Simulation summary

DFT-r2SCAN predicts that indium monobismuthide (InBi) (P4/nmm, tetragonal) has a bulk resistivity at room temperature of 48.0 μΩ cm. As measured, it has a resistivity of 100 μΩ cm.

DFT-r2SCAN predicts that Cu1 Sm1 Sn1 (P63mc, hexagonal) has a bulk resistivity at room temperature of 33.0 μΩ cm.

DFT-PBEsol predicts that In3 Ir2 (P-3m1, trigonal) has a bulk resistivity at room temperature of 17.5 μΩ cm.

DFT-r2SCAN predicts that Hf1 N6 Nb3 Ti2 (P3m1, trigonal) has a bulk resistivity at room temperature of 106.7 μΩ cm.

DFT-r2SCAN gives Ga3 La1 Pd2 (P6/mmm, hexagonal) a bulk resistivity at room temperature of 19.0 μΩ cm.

DFT-r2SCAN predicts that In3 Pd1 Sr2 (Cm, monoclinic) has a bulk resistivity at room temperature of 30.0 μΩ cm.

DFT-r2SCAN predicts that Ni1 Rh1 Ru2 (P2/m, monoclinic) has a bulk resistivity at room temperature of 14.1 μΩ cm.

DFT-PBEsol predicts that N4 Ta1 Ti2 Zr1 (I4/mmm, tetragonal) has a bulk resistivity at room temperature of 22.7 μΩ cm.

DFT-r2SCAN predicts that C3 N1 Ti4 (Pm-3m, cubic) has a bulk resistivity at room temperature of 15.0 μΩ cm.

DFT-r2SCAN gives B2 WMo a bulk resistivity at room temperature of 6.3 μΩ cm.

DFT-PBEsol gives Ag3 Ga1 (P-6m2, hexagonal) a bulk resistivity at room temperature of 5.4 μΩ cm.

DFT-r2SCAN predicts that dinickel boride (Ni2B) (I4/mcm, tetragonal) has a bulk resistivity at room temperature of 8.2 μΩ cm. In experiments on Ni2B (I4/mcm), the resistivity is 14 μΩ cm (298 K).

DFT-r2SCAN predicts that Al1 C2 Hf4 S1 (P-6m2, hexagonal) has a bulk resistivity at room temperature of 20.0 μΩ cm.

DFT-r2SCAN gives Al3 Au1 Ru2 (Cmmm, orthorhombic) a bulk resistivity at room temperature of 5.8 μΩ cm.

DFT-PBEsol predicts that La2 Ni3 Si2 (P21/c, monoclinic) has a bulk resistivity at room temperature of 170.0 μΩ cm.

PBEsol + spin-orbit coupling predicts that breithauptite (nickel monoantimonide) has a bulk resistivity at room temperature of 8.9 μΩ cm.